DFT results

| Compound | Symmetry | Method | Result |
|---|---|---|---|
| Sc6As3TeSe2 | #12 | TM | volume of the conventional unit cell (Z = 2) 503.4 Å³ |
| lanthanum oxide LaO2 | #2 | PET-MAD-S 1.6 (machine-learned potential) | volume of the conventional unit cell 142.5 Å³; number of formula units Z 3 |
| 2H-elemental silicon | - | LDA | volume of the conventional unit cell 79.68 Å³; number of atoms in the cell 4 |
| NiAs-type niobium(II) sulfide | #194 | r²SCAN+rVV10 | volume of the conventional unit cell (Z = 2) 61.93 Å³ |
| CdSMoO6 | #113 | rev-vdW-DF2 | volume of the conventional unit cell (Z = 2) 239.0 Å³; volume per atom 13.28 Å³ |
| HfZrCN | #119 | PBEsol | volume of the conventional unit cell 192.8 Å³; number of atoms in the cell 16 |
| radium tin hydride RaSnH6 | #148 | HSE06 | volume of the conventional unit cell (hexagonal axes) 325.2 Å³; number of atoms in the cell 24; volume per atom 13.55 Å³ |
| TiMo intermetallic | #227 | HSE06 | volume of the conventional unit cell (16 atoms) 252.1 Å³; volume per atom 15.76 Å³ |
| SnCdGe2P4 | #82 | PBEsol | volume of the conventional unit cell 360.4 Å³; number of formula units Z 2 |
| magnesium zinc sulfide MgZn3S4 | #12 | PBEsol | volume of the conventional unit cell 259.8 Å³; number of atoms in the cell 16 |
| calcium monoselenide | #225 | MACE-MPA-0+D3(BJ) (machine-learned potential) | volume of the conventional unit cell (Z = 4) 204.5 Å³; volume per atom 25.56 Å³ |
| MgSnN2 | R-3m | r²SCAN+rVV10 | volume of the conventional unit cell (hexagonal axes) 133.3 Å³; number of formula units Z 3 |
| B3 aluminium arsenide | - | LDA | volume of the conventional unit cell 180.2 Å³; number of formula units Z 4; volume per atom 22.53 Å³ |
| tin tungsten molybdenum sulfide SnWMoS6 | #8 | MACE-MPA-0+D3(BJ) (machine-learned potential) | volume of the conventional unit cell 351.8 Å³; number of atoms in the cell 18 |
| TlHoSe2 | R-3m | r²SCAN+rVV10 | volume of the conventional unit cell (hexagonal axes) 337.6 Å³; number of formula units Z 3; volume per atom 28.13 Å³ |
| Pt4Al3Ge | Pm | r2SCAN | volume of the conventional unit cell 127.5 Å³; number of atoms in the cell 8 |
| ScHf3Ge4Sb4 | #42 | r2SCAN | volume of the conventional unit cell (Z = 4) 999.4 Å³ |
| lead zinc nitride PbZn2N2 | #164 | PET-OMAD-S (machine-learned potential) | volume of the conventional unit cell (5 atoms) 68.13 Å³; volume per atom 13.63 Å³ |
| potassium scandium hafnium oxide KScHf2O6 | #38 | MACE-MPA-0 (machine-learned potential) | volume of the conventional unit cell (Z = 2) 281.4 Å³ |
| Sc4Mg intermetallic | #139 | r²SCAN+rVV10 | volume of the conventional unit cell (Z = 2) 244.6 Å³ |
| V2CrSi6 | C222 | PBEsol | volume of the conventional unit cell 219.2 Å³; number of formula units Z 2 |
| scandium molybdenum oxide Sc2MoO5 | #12 | r2SCAN | volume of the conventional unit cell (64 atoms) 721.9 Å³ |
| Ga3AlIn2Te5Se | #8 | PET-OMAD-S+D3(BJ) (machine-learned potential) | volume of the conventional unit cell 682.5 Å³; number of formula units Z 2 |
| MoTiS4 | Cmmm | PBEsol | volume of the conventional unit cell (12 atoms) 220.9 Å³; volume per atom 18.41 Å³ |
| GdB2O5H | #4 | r2SCAN | volume of the conventional unit cell 359.3 Å³; number of formula units Z 4; volume per atom 9.980 Å³ |
| Zr5CuSn3 intermetallic | #193 | r2SCAN | volume of the conventional unit cell (Z = 2) 380.3 Å³ |
| tantalum tungsten molybdenum nitride TaWMoN3 | #38 | PBEsol | volume of the conventional unit cell (12 atoms) 122.8 Å³ |
| Sr3MnO5 | I4/mcm | PBE+U | volume of the conventional unit cell (36 atoms) 551.2 Å³ |
| Ba2WAlO6 | Fm-3m | WC | volume of the conventional unit cell (40 atoms) 495.9 Å³ |
| Ga3AlN3As | #8 | r2SCAN | volume of the conventional unit cell 218.4 Å³; number of formula units Z 2 |
| Ce2O2Te | P-3m1 | HSE06 | volume of the conventional unit cell 108.5 Å³; number of formula units Z 1 |
| titanium hydride Ti3H | #164 | r2SCAN | volume of the conventional unit cell 214.9 Å³; number of formula units Z 4; volume per atom 13.43 Å³ |